{"compound": "V5CrPd2", "space_group": "P-4m2, No. 115", "method": "DFT (PBEsol)", "cell volume [Å³]": 105.9, "number of atoms in the cell": 8, "volume per atom [Å³]": 13.23}
{"compound": "BaAl2B2O7", "space_group": "R32, No. 155", "method": "DFT (PBEsol)", "cell volume V (hexagonal axes, Z = 3) [Å³]": 534.1}
{"compound": "Sr4PtAu", "space_group": "P4/mmm", "method": "rev-vdW-DF2", "unit cell volume [Å³]": 207.6, "number of formula units Z": 1}
{"compound": "Cr2S3Se", "space_group": "P3m1, No. 156", "method": "r²SCAN+rVV10", "unit cell volume [Å³]": 102.3, "number of formula units Z": 1, "volume per atom [Å³]": 17.05}
{"compound": "Ga4AlP5", "space_group": "I-4m2, No. 119", "method": "DFT (PBE)", "volume of the unit cell [Å³]": 416.7, "number of formula units Z": 2, "volume per atom [Å³]": 20.84}
{"compound": "Ga2Al4Sb3As3", "space_group": "Cm, No. 8", "method": "MACE-MPA-0 (machine-learned potential)", "volume of the unit cell (24 atoms) [Å³]": 639.4}
{"compound": "Ti2InAl", "space_group": "I-4m2, No. 119", "method": "rev-vdW-DF2", "cell volume [Å³]": 142.9, "number of formula units Z": 2}
{"compound": "CaNiGa", "space_group": "P4/nmm", "method": "r2SCAN meta-GGA", "unit cell volume (Z = 2) [Å³]": 119.2, "volume per atom [Å³]": 19.86}
{"compound": "NiAu2Te2", "space_group": "Ibam, No. 72", "method": "r2SCAN meta-GGA", "unit cell volume [Å³]": 419.6, "number of formula units Z": 4, "volume per atom [Å³]": 20.98}
{"compound": "CaAuAs", "space_group": "P63mc", "method": "vdW-DF2", "volume of the unit cell (6 atoms) [Å³]": 148.9}
{"compound": "Ni3Sn", "space_group": "Pmmn", "method": "DFT (PBE)", "conventional cell volume [Å³]": 104.0, "number of formula units Z": 2}
{"compound": "YAg3Te3", "space_group": "R-3", "method": "r²SCAN+rVV10", "cell volume (hexagonal axes, 42 atoms) [Å³]": 1137}